Simulation summary

We ran PBEsol on MnRuZn4 (P4/mmm) (remark: another spin order may be lower) and found that its net moment is 2.67 μB per formula unit. When RbInMo2O8 (P-3m1) is calculated with r2SCAN, the net moment per formula unit is 0.00 μB. When TlTaB2O6 (Pmn2_1) is calculated with r2SCAN, the total magnetic moment is 0.00 μB/formula unit. We ran r2SCAN on Li2SnTeO6 (C2) and found that its total magnetic moment is 0.00 μB per formula unit.